Simulation summary

[r²SCAN, against HSE06's band edges] ZrSnO4 (#65), phosphorus at an interstitial site: position of the defect's donor level below E_CBM = 0.39 eV, acceptor level above the VBM = 3.51 eV, deepest defect transition level, from the nearer of the VBM and CBM = 1.35 eV
[r²SCAN+rVV10, against HSE06's band edges] Zn2AsCl (#122), substitutional lithium on the zinc site: position of the defect's donor level below E_CBM = 1.27 eV, acceptor level above the VBM = 1.10 eV, deepest defect transition level, from the nearer of the VBM and CBM = 1.10 eV